Task: estimate the r2SCAN result for GaNb₅Sb₂ [I4/mcm, tetragonal].
Answer: elastic stiffness C11 324 GPa, elastic stiffness C12 118 GPa, elastic stiffness C13 98.7 GPa, elastic stiffness C33 294 GPa, elastic stiffness C44 84.2 GPa and elastic stiffness C66 93.6 GPa

Task: estimate the TM result for the (010) face of VTa₂O₆ [C2/m, monoclinic] (7.4 Å film).
Answer: highest spin magnetic moment among all atomic sites 2.586 Bohr magnetons